Calculated properties

With PBEsol+DMFT, we obtain for C₄MoNb₂Ta (space group Cm, #8) (+5.4% shear, axes [100] and [010]) an electronic heat capacity coefficient γ of 5.504 mJ/(mol K²).